{"formula": "TiAl3(001) [I4/mmm] grown on Ga2O3(100) [C2/m]", "xc": "r²SCAN+rVV10", "minimum atom–atom distance between film and substrate [Å]": 1.94, "dipole potential step across the interface [eV]": 0.35}
{"formula": "MgZnO2", "sg": "R3m", "case": "at 5 GPa", "xc": "rigid-ion Morse (force field)", "V/N [Å³/atom]": 11.5}
{"formula": "Cs2TaBr3ClI2", "sg": "Fmm2", "xc": "HSE06", "mixing enthalpy with respect to I4/mmm Cs2TaCl4I2 and I4/mmm Cs2TaBr4I2 [meV per atom]": -10.62}
{"formula": "ScFeSb", "sg": "P63mc", "case": "no spin", "xc": "SOGGA", "V/N [Å³/atom]": 17.0}
{"formula": "Y3Sc3IrSi2", "sg": "P-62m", "xc": "r2SCAN", "bare plasma frequency ω_pl [eV]": 1.80, "v_F,rms [×10⁵ m/s]": 2.02, "resistivity–mean free path product (ρλ) [×10⁻¹⁶ Ω m²]": 34.2, "lowest Drude plasma frequency [eV]": 1.56, "max. plasma freq. [eV]": 2.21, "product of resistivity and electron mean free path along the most favourable axis [×10⁻¹⁶ Ω m²]": 23.7}
{"formula": "SrPtAuGa2", "sg": "P4/nmm", "xc": "r2SCAN", "DOS(E_F) [per eV per atom]": 0.44}
{"formula": "Na3LiH4Se4", "sg": "P2", "xc": "PBEsol", "formation enthalpy [eV per atom]": -0.58}
{"formula": "KNa2Cu3P2", "sg": "R-3m", "xc": "PET-OMAD-S (machine-learned potential)", "V/N [Å³/atom]": 19.0}